crystal & symmetry & system & method & remark & result \\
\hline
O13 Ti4 W1 Zr1 & C2/m & - & HSE06 & - & theoretical minimum direct band gap 3.47 eV \\
Al1 As1 Ga4 Sb4 & Cm & (010) slab, 6.4 Å thick layer & HISS & - & surface electron affinity 4.53 eV \\
Co4 Fe1 Ti5 & P4/mmm & - & r2SCAN & - & incompressibility 152 GPa \\
TaNiGe & P-62m & - & r2SCAN & - & formation energy per atom -0.36 eV/atom \\
Al2 O6 Pb1 Zr1 & Amm2 & - & SevenNet-l3i5 (machine-learned potential) & without LO-TO splitting & maximum zone-center phonon frequency (no LO-TO splitting) 737 cm⁻¹ \\
Tl4ZrS4 & P-1 & - & r2SCAN+rVV10 & - & electron band mass 0.85 m_e \\
Sr4GeP4 & P42/nmc & - & r2SCAN+rVV10 & - & effective mass of electrons in the (001) plane 0.49 m_e; effective electron mass in the c direction 2.1 m_e \\
Hf1 Pd5 & Cmmm & - & r2SCAN & - & second-order elastic constant C44 97.5 GPa; second-order elastic constant C55 92.0 GPa; second-order elastic constant C66 96.9 GPa \\
MoPt2-type VPt2 & - & neutral Pt vacancy (Vac_Pt), Pt-rich regime & r2SCAN & - & defect formation energy 2.09 eV \\
In1 Se2 Sr1 & P1 & - & r2SCAN+rVV10 & - & nearest-neighbour bond length d(In–Se) 2.60 angstrom; nearest-neighbour bond length d(Sr–Se) 2.98 angstrom \\
Ag1 F6 Rh1 & P2_1/c & - & PBEsol+U & without LO-TO splitting & maximum zone-center phonon frequency (no LO-TO splitting) 632 cm⁻¹ \\
PtOF2 & Pca21 & electrons & r2SCAN with spin–orbit coupling & The undoped crystal's own electrons and holes change the coefficient by 10 μV/K or more up to 10¹⁸ per cm³ at 600 K and up to 10¹⁹ at 900 K, and the second set's often at heavier doping and lower temperature too. Those values hang on the gap, and on giving electrons and holes the same relaxation time. r2SCAN usually makes a gap too narrow. HSE06 gives these bands a gap of 2.24 eV & Seebeck coefficient (1e+18 cm⁻³ doping, 300 K) -591 μV K⁻¹; Seebeck coefficient (1e+19 cm⁻³ doping, 300 K) -393 μV K⁻¹; Seebeck coefficient (1e+20 cm⁻³ doping, 300 K) -204 μV K⁻¹; Seebeck coefficient (1e+21 cm⁻³ doping, 300 K) -63 μV K⁻¹ \\